First-principles data

1. Ca8PdGa2 (space group C2/m): r2SCAN meta-GGA absorption cross section per unit volume of a small sphere in water from 400 to 700 nm 31 μm²/μm³, absorption cross section per unit volume of a small sphere in water from 700 to 1350 nm 6.9 μm²/μm³
2. orthorhombic IrYB₄ (space group Cmmm): r2SCAN meta-GGA absorption cross section per unit volume of a small sphere in water from 400 to 700 nm 9.6 μm²/μm³, absorption cross section per unit volume of a small sphere in water from 700 to 1350 nm 8.6 μm²/μm³
3. monoclinic Zn₃Pd₇ (space group C2/m): r2SCAN meta-GGA absorption cross section per unit volume of a small sphere in water from 400 to 700 nm 18 μm²/μm³, absorption cross section per unit volume of a small sphere in water from 700 to 1350 nm 4.2 μm²/μm³
4. Ba2MgAg4Zn3 (space group P-4m2): r2SCAN meta-GGA absorption cross section per unit volume of a small sphere in water from 400 to 700 nm 25 μm²/μm³, absorption cross section per unit volume of a small sphere in water from 700 to 1350 nm 4.3 μm²/μm³
5. Rh2IrAl (space group I4/mmm): r2SCAN meta-GGA absorption cross section per unit volume of a small sphere in water from 400 to 700 nm 9.3 μm²/μm³, absorption cross section per unit volume of a small sphere in water from 700 to 1350 nm 2.9 μm²/μm³
6. tetragonal AlIr₄La₂Ge₃ (space group P-4m2): r2SCAN meta-GGA absorption cross section per unit volume of a small sphere in water from 400 to 700 nm 15 μm²/μm³, absorption cross section per unit volume of a small sphere in water from 700 to 1350 nm 5.9 μm²/μm³
7. rhombohedral Zr₄C₂S (space group R-3m): r2SCAN meta-GGA absorption cross section per unit volume of a small sphere in water from 400 to 700 nm 16 μm²/μm³, absorption cross section per unit volume of a small sphere in water from 700 to 1350 nm 5.1 μm²/μm³
8. tetragonal NbY₄N₅ (space group I4): r2SCAN meta-GGA absorption cross section per unit volume of a small sphere in water from 400 to 700 nm 13 μm²/μm³, absorption cross section per unit volume of a small sphere in water from 700 to 1350 nm 26 μm²/μm³
9. trigonal Ni₆CaB₄ (space group P-3m1): r2SCAN meta-GGA absorption cross section per unit volume of a small sphere in water from 400 to 700 nm 20 μm²/μm³, absorption cross section per unit volume of a small sphere in water from 700 to 1350 nm 7.0 μm²/μm³
10. tetragonal Rh₅MoSc₂B₂ (space group P4/mbm): r2SCAN meta-GGA absorption cross section per unit volume of a small sphere in water from 400 to 700 nm 9.5 μm²/μm³, absorption cross section per unit volume of a small sphere in water from 700 to 1350 nm 5.2 μm²/μm³
11. SrSn2Bi2 (space group P21/m): r²SCAN+rVV10 absorption cross section per unit volume of a small sphere in water from 400 to 700 nm 11 μm²/μm³, absorption cross section per unit volume of a small sphere in water from 700 to 1350 nm 3.1 μm²/μm³
12. Sr2Ni3CuSn4 (space group P-4m2): r2SCAN meta-GGA absorption cross section per unit volume of a small sphere in water from 400 to 700 nm 27 μm²/μm³, absorption cross section per unit volume of a small sphere in water from 700 to 1350 nm 6.4 μm²/μm³